compound  symmetry  functional  remark  result
GaP  P42/mnm  GFN1-xTB (tight binding)  -  unit-cell volume (Z = 4) 189.5 Å³
AgNaS  Pnma  HSEsol  -  cell volume V 223.7 Å³; number of formula units Z 4
Ga2O3  C2/c  r2SCAN meta-GGA  -  cell volume 419.2 Å³; number of atoms in the cell 40
WZrMn2O8  Cmmm  SevenNet-0 (machine-learned potential)  not the ground state  conventional cell volume 290.5 Å³; number of atoms in the cell 24
Ir5Ru2Re  P4/mmm  r2SCAN meta-GGA  -  unit cell volume 112.5 Å³; number of formula units Z 1
GeSbS3  R3m  SCAN+rVV10  -  volume of the conventional unit cell (hexagonal axes, 15 atoms) 327.0 Å³
Pd3V  Pm-3m  r2SCAN meta-GGA  -  cell volume V (Z = 1) 58.41 Å³
Ti8Hf3GdO23Cl  P1  r2SCAN meta-GGA  -  cell volume V 428.8 Å³; number of formula units Z 1
WNaCsCl6  P312  SevenNet-0 (machine-learned potential)  -  unit cell volume 316.6 Å³; number of atoms in the cell 9; volume per atom 35.18 Å³
Ag2PdSn  Pmmn  PET-MAD-S 1.6 (machine-learned potential)  -  conventional cell volume 142.5 Å³; number of formula units Z 2; volume per atom 17.81 Å³
Zn3As2  P42/nmc  PET-OMat-S (machine-learned potential)  -  unit cell volume (40 atoms) 845.9 Å³
Hf2Al2Ca3SiO12  I41/acd  r2SCAN meta-GGA  -  unit cell volume (Z = 8) 1918 Å³
In3NAsSb  P3m1  DFT (PBE)  -  unit cell volume 160.6 Å³; number of formula units Z 1
HgCd5Se6  P31m  DFT (PBEsol)  -  cell volume 339.0 Å³; number of formula units Z 1
ZnV2O6  C2/m  HSE06 hybrid DFT  -  unit cell volume 233.5 Å³; number of formula units Z 2
CrSCl  Pmmn  vdW-DF  -  conventional cell volume (Z = 2) 130.7 Å³